Na2TeO4 (space group C2/c) by DFT-PBE → conventional cell volume 392.6 Å³, number of atoms in the cell 28
NiMnCo (space group P3m1, no. 156) by DFT-PBEsol (remark: doubtful) → conventional cell volume (3 atoms) 30.44 Å³
alpha-GaCuO<sub>2</sub> by hybrid DFT (HSE06) → conventional cell volume (hexagonal axes) 131.8 Å³, number of atoms in the cell 12
Pb<sub>2</sub>Ag<sub>2</sub>Y (space group I4/mmm, no. 139) by DFT (r2SCAN) → conventional cell volume 252.8 Å³, number of formula units Z 2
B1 MgO by r²SCAN+D3(BJ) → conventional cell volume 73.58 Å³, number of formula units Z 4
ZnBeSi2O6 (space group C222) by DFT (r2SCAN) → conventional cell volume (Z = 2) 208.8 Å³
Hg<sub>2</sub>ZnS<sub>3</sub> (space group Cc, no. 9) by DFT (r2SCAN) → conventional cell volume (24 atoms) 566.6 Å³
Zn₃SeTeS (space group Cc) by DFT-PBEsol → conventional cell volume 550.3 Å³, number of atoms in the cell 24, volume per atom 22.93 Å³
SnBrI3 (space group P21) by HSE06+D3(BJ) → conventional cell volume (Z = 2) 415.6 Å³, volume per atom 41.56 Å³
Th2MgZnAs2N2 (space group P-4m2) by r²SCANh → conventional cell volume (8 atoms) 156.0 Å³, volume per atom 19.50 Å³
Ni<sub>2</sub>Ag<sub>3</sub>O<sub>4</sub> (space group P6<sub>3</sub>/mmc, no. 194) by r²SCAN+U → conventional cell volume 211.0 Å³, number of atoms in the cell 18, volume per atom 11.72 Å³
Cu<sub>2</sub>SrO<sub>2</sub> (space group I4<sub>1</sub>/amd, no. 141) by MACE-MPA-0 (machine-learned potential) → conventional cell volume (Z = 4) 301.5 Å³
CuTa (space group R-3m, no. 166) by DFT-PBE → conventional cell volume (hexagonal axes) 93.06 Å³, number of formula units Z 3
Tl<sub>2</sub>Pt (space group Fm-3m, no. 225) by DFT (r2SCAN) → conventional cell volume 295.0 Å³, number of formula units Z 4
Mo<sub>2</sub>TiCN<sub>2</sub> (space group Cm, no. 8) by DFT-PBEsol → conventional cell volume (12 atoms) 117.6 Å³, volume per atom 9.802 Å³
CdSiAs<sub>2</sub> (space group Amm2, no. 38) by PET-OMat-S (machine-learned potential) → conventional cell volume (32 atoms) 822.3 Å³, volume per atom 25.70 Å³
Mo2TaNb3Al2C6 (space group Pm) by DFT (r2SCAN) → conventional cell volume 163.2 Å³, number of formula units Z 1
Au3Ni5 (space group I-4m2) by DFT (r2SCAN) (remark: doubtful) → conventional cell volume 211.1 Å³, number of formula units Z 2
Lu3Bi5O12 (space group P212121) by r²SCAN+U → conventional cell volume (80 atoms) 1265 Å³, volume per atom 15.81 Å³
Ba<sub>3</sub>BPO<sub>3</sub> (space group P6<sub>3</sub>/mmc, no. 194) by MACE-MPA-0 (machine-learned potential) → conventional cell volume (16 atoms) 357.9 Å³
Rb2Ce2ScS6 (space group C2/m) by r²SCAN+rVV10 → conventional cell volume 644.8 Å³, number of atoms in the cell 22
ZnMgHg<sub>2</sub>Se<sub>4</sub> (space group Fmm2, no. 42) by DFT-PBEsol → conventional cell volume 847.7 Å³, number of atoms in the cell 32, volume per atom 26.49 Å³
Sn<sub>2</sub>GePb<sub>2</sub> (space group Imm2, no. 44) by r²SCAN+rVV10 → conventional cell volume 696.9 Å³, number of atoms in the cell 20
LuCaNaF<sub>6</sub> (space group P3, no. 143) by vdW-DF-cx → conventional cell volume (Z = 1) 107.8 Å³